First-principles data

Formula  Space group  Theory  Remark  Result
Y3Sc3Al2N8 (yttrium scandium aluminum nitride)  R3m  HSE06  -  cell volume V (hexagonal axes, Z = 3) 562.0 Å³
Mg2Zn2S3Se  Cmm2  PBEsol  -  cell volume V 346.4 Å³; number of formula units Z 2
α-germanium(II) telluride  -  PBE  -  cell volume V (hexagonal axes) 167.1 Å³; number of atoms in the cell 6
TmY2Co13C2 (thulium yttrium cobalt carbide)  P6/mmm  PBE  -  cell volume V 226.1 Å³; number of formula units Z 1
Na4ICl3  Cmcm  PBE  -  cell volume V 1006 Å³; number of formula units Z 4
BaSrZr2O6 (barium strontium zirconium oxide)  P4/mmm  PBEsol  -  cell volume V 143.8 Å³; number of formula units Z 1; volume per atom 14.38 Å³
HfTaNbWC4  Cm  vdW-DF2  -  cell volume V (16 atoms) 191.1 Å³
ordered In0.5Al0.5P  P-4m2  PET-MAD-S 1.6 (machine-learned potential)  -  cell volume V 91.87 Å³; number of atoms in the cell 4
CrVO4-type PVO4  Cmcm  PBE  not the ground state  cell volume V (Z = 4) 266.7 Å³
Ca2Bi2O7 (calcium bismuth oxide)  Imma  r2SCAN  -  cell volume V (44 atoms) 626.1 Å³
Au2SnS3 (gold tin sulfide)  Cc  HSE06  -  cell volume V 639.4 Å³; number of atoms in the cell 24
vanadium digermanide  P6222  r2SCAN  -  cell volume V (9 atoms) 129.7 Å³; volume per atom 14.42 Å³